Within r2SCAN, CsRaBiTeO6 (P4/nmm) is found to have a volume of the unit cell (20 atoms) of 324.8 Å³.